Formula; Space group; Method; Unit-cell volume [Å³]; Number of formula units Z
Zn5TeSe4; Immm; MACE-MPA-0 (machine-learned potential); 403.2; 2